Calculated properties

palladous bromide in C2/c
functional: r2SCAN+rVV10 shifted to the HSE06 gap
theoretical absorption onset relative to the band gap: 0.55 eV
direct optical absorption onset E_onset at 10 μm⁻¹: 2.62 eV
linear absorption coefficient (direct transitions, 589 nm): 0.00 per μm
ideal PCE at 0.5 μm absorber thickness (direct transitions only): 10.8 %

Sm2DyYN4 in P2/m
functional: r2SCAN shifted to the HSE06 gap
remark: 4f levels left out
theoretical absorption onset relative to the band gap: 0.23 eV
direct optical absorption onset E_onset at 10 μm⁻¹: 1.15 eV
linear absorption coefficient (direct transitions, 589 nm): 22 per μm
ideal PCE at 0.5 μm absorber thickness (direct transitions only): 22.0 %

K3Bi3ZrS8 in R-3m
functional: r2SCAN shifted to the HSE06 gap + spin-orbit coupling
theoretical absorption onset relative to the band gap: 0.43 eV
direct optical absorption onset E_onset at 10 μm⁻¹: 2.42 eV
linear absorption coefficient (direct transitions, 589 nm): 0.00 per μm
ideal PCE at 0.5 μm absorber thickness (direct transitions only): 12.1 %

Na3FePd2O6 in P-1
functional: r2SCAN+U shifted to the HSE06 gap
theoretical absorption onset relative to the band gap: 0.13 eV
direct optical absorption onset E_onset at 10 μm⁻¹: 2.61 eV
linear absorption coefficient (direct transitions, 589 nm): 0.00 per μm
ideal PCE at 0.5 μm absorber thickness (direct transitions only): 15.9 %

Cs3EuSb2O6 in P-3m1
functional: r2SCAN shifted to the HSE06 gap
theoretical absorption onset relative to the band gap: 0.16 eV
direct optical absorption onset E_onset at 10 μm⁻¹: 2.46 eV
linear absorption coefficient (direct transitions, 589 nm): 0.00 per μm
ideal PCE at 0.5 μm absorber thickness (direct transitions only): 11.8 %

Sr5V2N6 in C2/c
functional: r2SCAN shifted to the HSE06 gap
theoretical absorption onset relative to the band gap: 0.11 eV
direct optical absorption onset E_onset at 10 μm⁻¹: 1.42 eV
linear absorption coefficient (direct transitions, 589 nm): 17 per μm
ideal PCE at 0.5 μm absorber thickness (direct transitions only): 29.4 %

copper sesquioxide in Fdd2
functional: r2SCAN shifted to the HSE06 gap
theoretical absorption onset relative to the band gap: 0.02 eV
direct optical absorption onset E_onset at 10 μm⁻¹: 1.91 eV
linear absorption coefficient (direct transitions, 589 nm): 15 per μm
ideal PCE at 0.5 μm absorber thickness (direct transitions only): 30.4 %

CeP2S6 in P42/m
functional: r2SCAN+rVV10 shifted to the HSE06 gap
theoretical absorption onset relative to the band gap: 0.04 eV
direct optical absorption onset E_onset at 10 μm⁻¹: 1.86 eV
linear absorption coefficient (direct transitions, 589 nm): 22 per μm
ideal PCE at 0.5 μm absorber thickness (direct transitions only): 27.2 %